{"formula": "Y4O4S3", "sg": "Amm2", "xc": "r²SCAN", "incompressibility [GPa]": 102}
{"formula": "BiIrTi", "sg": "#216", "xc": "r²SCAN", "incompressibility [GPa]": 151}
{"formula": "AmNa5O6", "sg": "#12", "xc": "r²SCAN", "incompressibility [GPa]": 61}
{"formula": "PtRhFeMo", "sg": "#119", "xc": "r²SCAN", "incompressibility [GPa]": 251}
{"formula": "PdNi4Fe", "sg": "#12", "xc": "r²SCAN", "incompressibility [GPa]": 204}
{"formula": "NbOI2Br", "sg": "C2", "xc": "r2SCAN+rVV10", "incompressibility [GPa]": 17}
{"formula": "Nb3ZrC4", "sg": "#65", "xc": "r²SCAN", "incompressibility [GPa]": 291}
{"formula": "Ga2Ni4Li3", "sg": "#164", "xc": "r²SCAN", "incompressibility [GPa]": 107}
{"formula": "Nd3SiN", "sg": "#221", "xc": "MACE-MPA-0 (machine-learned potential)", "incompressibility [GPa]": 88}
{"formula": "In6Rh5", "sg": "#71", "xc": "PET-MAD-S 1.6 (machine-learned potential)", "incompressibility [GPa]": 124}
{"formula": "Cu3SbSe4", "sg": "#31", "xc": "r²SCAN", "incompressibility [GPa]": 65}
{"formula": "Ni21Lu2B6", "sg": "#225", "xc": "r²SCAN", "incompressibility [GPa]": 224}
{"formula": "PbS2", "sg": "#166", "xc": "r2SCAN+rVV10", "incompressibility [GPa]": 34}
{"formula": "ScTaIr2", "sg": "P4/mmm", "xc": "r²SCAN", "incompressibility [GPa]": 207}
{"formula": "Hg(ClO3)(OH)", "sg": "Pbcm", "xc": "r2SCAN+rVV10", "incompressibility [GPa]": 38}
{"formula": "NbInBi2O7", "sg": "#74", "xc": "r²SCAN", "incompressibility [GPa]": 160}